| crystal | space group | method | energy separation ΔE to the next valence band [eV] |
|---|---|---|---|
| CdZnSe2 | R3m | r2SCAN+rVV10 | 0.00 |
| Sr2ZnO3 | C2/c | r²SCAN | 0.00 |
| C20H15N3O2 | P-1 | r2SCAN+rVV10 | 0.20 |
| C30H8F10N4 | P-1 | r2SCAN+rVV10 | 0.35 |
| C12H24Br2CaN6O7 | C2 | r2SCAN+rVV10 | 0.00 |
| CsTlZnF4 | P21/m | r²SCAN | 0.05 |
| KTl2In3Br6 | C2/m | r2SCAN+rVV10 | 0.03 |
| SrCuInSe3 | P21/m | r2SCAN+rVV10 | 0.39 |
| RbKIn2Te4 | I422 | r2SCAN+rVV10 | 0.00 |
| LiCaBiCl6 | P-31c | r2SCAN+rVV10 | 0.00 |
| Bi2Ge2Se5 | P-3m1 | r2SCAN+rVV10 | 0.37 |
| SrHgGeS4 | Ama2 | r2SCAN+rVV10 | 0.06 |
| NaCaTaS4 | P21/m | r2SCAN+rVV10 | 0.12 |
| C30H34O2 | P-1 | r2SCAN+rVV10 | 0.16 |
| Na2YScTe4 | P2/m | r2SCAN+rVV10 | 0.00 |
| Ba2ScO3Cl | P4/nmm | r²SCAN | 0.00 |